Calculated properties

## AlAg₄ in Immm
EAM (force field) results
unit cell volume: 169.1 Å³
number of formula units Z: 2